DFT results

Ba2AuN [R-3m] | r2SCAN+rVV10 | heat capacity at constant volume (50 K): 53.6 J/(mol K) | heat capacity at constant volume (100 K): 77.2 J/(mol K) | heat capacity at constant volume (200 K): 92.0 J/(mol K) | heat capacity at constant volume (298 K): 96.0 J/(mol K) | heat capacity at constant volume (600 K): 98.8 J/(mol K) | heat capacity at constant volume (1000 K): 99.6 J/(mol K)
YPtZn [Cmcm] | DFT (r2SCAN) | energy above the convex hull: 25 meV atom⁻¹ | cohesive energy per atom: 4.77 eV atom⁻¹ | density of states at the Fermi energy: 0.46 per eV per atom | band-structure Sommerfeld coefficient γ_band: 3.27 mJ/(mol K²) | volumetric mass density: 9.98 g/cm^3 | formation energy with SOC: -0.999 eV atom⁻¹
TiCuGa [Cmcm] | DFT (r2SCAN) | energy above the convex hull: 45 meV atom⁻¹ | cohesive energy per atom: 4.14 eV atom⁻¹ | density of states at the Fermi energy: 0.41 per eV per atom | band-structure Sommerfeld coefficient γ_band: 2.91 mJ/(mol K²) | volumetric mass density: 7.12 g/cm^3
YMgSn2 [I-42m] | DFT (r2SCAN) | energy above the convex hull: 0.0 meV atom⁻¹ | cohesive energy per atom: 3.65 eV atom⁻¹ | density of states at the Fermi energy: 0.19 per eV per atom | band-structure Sommerfeld coefficient γ_band: 1.80 mJ/(mol K²) | volumetric mass density: 5.82 g/cm^3 | formation energy with SOC: -0.562 eV atom⁻¹
Hf2Co3Si [P6_3/mmc] | DFT (r2SCAN) | energy above the convex hull: 41 meV atom⁻¹ | cohesive energy per atom: 5.78 eV atom⁻¹ | density of states at the Fermi energy: 0.73 per eV per atom | band-structure Sommerfeld coefficient γ_band: 10.38 mJ/(mol K²) | volumetric mass density: 11.65 g/cm^3 | formation energy with SOC: -0.529 eV atom⁻¹
Sr4CoN3 [C2/m] | PET-OMat, harmonic, at constant volume, on a structure that the potential relaxed and DFT didn't | lattice specific heat Cv at 298 K (harmonic phonons, ML potential): 179.2 J/(mol K)
Remeika phase Nd3Rh4Sn13 | DFT (r2SCAN) (remark: 4f levels left out) | energy above the convex hull: 0.0 meV atom⁻¹ | density of states at the Fermi energy: 0.31 per eV per atom | band-structure Sommerfeld coefficient γ_band: 14.6 mJ/(mol K²) | volumetric mass density: 8.56 g/cm^3 | formation energy with SOC: -0.576 eV atom⁻¹
Sc2Fe2B2C [C2/m] | DFT (r2SCAN) | energy above the convex hull: 134 meV atom⁻¹ | cohesive energy per atom: 5.77 eV atom⁻¹ | density of states at the Fermi energy: 0.40 per eV per atom | band-structure Sommerfeld coefficient γ_band: 6.51 mJ/(mol K²) | volumetric mass density: 4.88 g/cm^3
Ti2Pd3 [Cmcm] | r2SCAN, harmonic | upper bound over lower bound of the lowest forbidden phonon frequency range (DFT-r2SCAN, 1 if there is none): 1 | zero-point vibrational energy (ZPVE) from the r2SCAN meta-GGA: 28.7 meV atom⁻¹ | vib. entropy (298 K, r2SCAN): 177.0 J/(mol K)
BaCrF5 [P2_12_12_1] | r2SCAN+U | heat capacity at constant volume (50 K): 33.6 J/(mol K) | heat capacity at constant volume (100 K): 76.3 J/(mol K) | heat capacity at constant volume (200 K): 124.6 J/(mol K) | heat capacity at constant volume (298 K): 147.0 J/(mol K) | heat capacity at constant volume (600 K): 166.6 J/(mol K) | heat capacity at constant volume (1000 K): 171.5 J/(mol K)
non-crystalline Ti0.51Al0.31Zr0.18O1.85 | r2SCAN+rVV10 (remark: a learned potential made the glass) | phonon contribution to the entropy at 300 K: 1.92 k_B per atom | zero-point vibrational energy (ZPVE): 78.5 meV atom⁻¹
ZrNbFe2AsP [Pmn21] | PBEsol+DMFT | electronic specific-heat coefficient γ: 11.712 mJ/(mol K²)
SmPtGe [Pmmn] | DFT (r2SCAN) (remark: 4f levels left out) | energy above the convex hull: 0.0 meV atom⁻¹ | density of states at the Fermi energy: 0.30 per eV per atom | band-structure Sommerfeld coefficient γ_band: 2.10 mJ/(mol K²) | volumetric mass density: 11.49 g/cm^3 | formation energy with SOC: -1.199 eV atom⁻¹
Pt9ZnAl2 [P4/mmm] | DFT (r2SCAN) | energy above the convex hull: 11 meV atom⁻¹ | cohesive energy per atom: 5.58 eV atom⁻¹ | density of states at the Fermi energy: 0.75 per eV per atom | band-structure Sommerfeld coefficient γ_band: 21.1 mJ/(mol K²) | volumetric mass density: 17.61 g/cm^3 | formation energy with SOC: -0.571 eV atom⁻¹
RhAgCu5Al [Pmm2], sheared by +2.25% between the [010] and [001] axes | PBEsol+DMFT | electronic specific-heat coefficient γ: 7.848 mJ/(mol K²)
Sr3Mg3Ag8 [Immm] | DFT (r2SCAN) | energy above the convex hull: 41 meV atom⁻¹ | cohesive energy per atom: 2.60 eV atom⁻¹ | density of states at the Fermi energy: 0.38 per eV per atom | band-structure Sommerfeld coefficient γ_band: 12.5 mJ/(mol K²) | volumetric mass density: 6.02 g/cm^3
Sc6BTe5 [C2/m] | DFT (r2SCAN) | energy above the convex hull: 0.0 meV atom⁻¹ | cohesive energy per atom: 4.71 eV atom⁻¹ | density of states at the Fermi energy: 0.23 per eV per atom | band-structure Sommerfeld coefficient γ_band: 6.6 mJ/(mol K²) | volumetric mass density: 5.27 g/cm^3 | formation energy with SOC: -1.231 eV atom⁻¹
Ag2Zn [I4/mmm] | DFT (r2SCAN) | energy above the convex hull: 13 meV atom⁻¹ | cohesive energy per atom: 2.43 eV atom⁻¹ | density of states at the Fermi energy: 0.28 per eV per atom | band-structure Sommerfeld coefficient γ_band: 1.95 mJ/(mol K²) | volumetric mass density: 9.64 g/cm^3
Sc3Sn4 [Cmcm] | DFT (r2SCAN) | energy above the convex hull: 73 meV atom⁻¹ | cohesive energy per atom: 4.12 eV atom⁻¹ | density of states at the Fermi energy: 0.40 per eV per atom | band-structure Sommerfeld coefficient γ_band: 6.51 mJ/(mol K²) | volumetric mass density: 5.97 g/cm^3 | formation energy with SOC: -0.529 eV atom⁻¹
Mg5Tl2 [Ibam] | DFT (r2SCAN) | energy above the convex hull: 0.0 meV atom⁻¹ | cohesive energy per atom: 1.88 eV atom⁻¹ | density of states at the Fermi energy: 0.34 per eV per atom | band-structure Sommerfeld coefficient γ_band: 5.60 mJ/(mol K²) | volumetric mass density: 5.48 g/cm^3 | formation energy with SOC: -0.096 eV atom⁻¹; vs experiment: density 5.43 g/cm³ (Mg5Ga2 type, powder, X-ray density)
SrMn2N3 [Cmcm], -2.25% (010) biaxial strain | PBEsol+DMFT | electronic specific-heat coefficient γ: 19.788 mJ/(mol K²)
Fe2CoB2 [P4/mbm] | r2SCAN, harmonic, at constant volume | molar heat capacity at constant volume at 298 K (harmonic, r²SCAN): 96.0 J/(mol K)
Hf2V4Zn3C3 [C2/c] | DFT (r2SCAN) | energy above the convex hull: 0.0 meV atom⁻¹ | cohesive energy per atom: 5.49 eV atom⁻¹ | density of states at the Fermi energy: 0.43 per eV per atom | band-structure Sommerfeld coefficient γ_band: 12.1 mJ/(mol K²) | volumetric mass density: 8.61 g/cm^3 | formation energy with SOC: -0.596 eV atom⁻¹
Pb3TiO5 [P21] | self-consistent phonons (a learned potential corrected by r2SCAN, on DFT's structure as the potential relaxed it when warm) | S_vib (300 K, SCPH, r2SCAN-corrected MLIP): 268.2 J/(mol K) | F_vib(300 K, SCPH, r2SCAN-corrected MLIP): -0.2 meV atom⁻¹ | volume at 300 K from SCPH with an r2SCAN-corrected machine-learned potential: 18.22 Å^3/atom | anharmonicity measure σ at 300 K from SCPH with an r2SCAN-corrected potential: 0.274